DFT results

Within HLE17, strontium magnesium nickel silicide (SrMgNi$_2$Si$_2$) [P$\bar{3}$m1] is found to have a DOS within ~0.4 eV of E$_F$ of 0.439 states/eV per atom.
Within r²SCAN+U, potassium silver plutonium chloride (KAgPu$_2$Cl$_8$) [P2/m] is found to have an average net Bader charge per K atom of 0.87 e, an average net Bader charge per Ag atom of 0.66 e, an average net Bader charge per Pu atom of 2.07 e and an average net Bader charge per Cl atom of -0.71 e.
Within r²SCAN, Zr$_2$La$_2$O$_5$Se$_2$ [I4/mmm] is found to have an average frequency weighted by the La partial VDOS of 128 cm^-1, an average frequency weighted by the Zr partial VDOS of 230 cm^-1, an average frequency weighted by the O partial VDOS of 380 cm^-1 and an average frequency weighted by the Se partial VDOS of 145 cm^-1.
Within r²SCAN, Ba$_7$SiO$_{13}$B$_3$Br [P6$_3$mc] (remark: has imaginary modes) is found to have a wavenumber of the most imaginary phonon mode of -84 cm^-1, a frequency of the highest phonon mode of 1317 cm^-1 and an ω$_{LO}$,max at Γ of 1317 cm^-1.
silver magnesium tin selenide (Ag$_2$MgSnSe$_4$) [I$\bar{4}$] was studied in r²SCAN and r²SCAN+rVV10, where its clamped-ion dielectric permittivity ε(∞) equals 7.35, its ionic permittivity equals 2.47, its refraction index equals 2.71, its birefringence equals 0.001, its below-bandgap Fresnel reflectance equals 0.213 and its electronic polarisability equals 35.0 Å³ per formula unit.
Within r²SCAN, BaCuCrS3 [P21/m] is found to have a 3p orbital population per S atom (occupied states) of 5.0 and an occupied S 3p band center relative to the valence band maximum of -3.70 eV.
Within r²SCAN, nickel zinc phosphide (Ni$_{10}$ZnP$_3$) [P$\bar{3}$m1] is found to have a G of 65.8 GPa, an E of 179 GPa, a Poisson ratio (ν) of 0.36, a D$_{calc}$ of 8.06 g/cm³, a B of 210 GPa and a universal anisotropy factor A$_U$ of 0.08.
BaO [P63/mmc] (at 300 K) was studied in r²SCAN, where its cubic-to-harmonic force ratio in percent at classical thermal displacements equals 18, its percent of heat-carrying phonon scattering due to four-phonon processes equals 14 and its off-diagonal contribution to lattice thermal conductivity in percent equals 24.
Within r²SCAN+rVV10, C$_8$H$_6$Br$_2$Cl$_2$CuN$_4$ [P2$_1$/c] (remark: without LO-TO splitting) is found to have a highest phonon wavenumber at q = 0 (without LO–TO splitting) of 3207 cm^-1.
intermetallic V$_5$Fe$_4$Zn [P4/mmm] was studied in r²SCAN, where its maximum spin moment within an atomic sphere equals 2.59 μB.
Within AM05+SOC, Al$_2$InNP$_2$ [Imm2] is found to have a calculated E$_g$^dir of 0.885 eV.
Within BEEF-vdW, L21 SnMnNi$_2$ is found to have a total magnetic moment per atom of 1.0 μB/atom. Measurements on it find a saturation moment per atom of 1.02 μB.